{"compound": "SrCaPb2S4", "space_group": "Imma", "method": "PBEsol", "cell volume V [Å³]": 810.7, "number of formula units Z": 4, "volume per atom [Å³]": 25.33}
{"compound": "Pt6CuSn", "space_group": "Fm-3m", "method": "MS2", "unit cell volume (Z = 4) [Å³]": 483.8}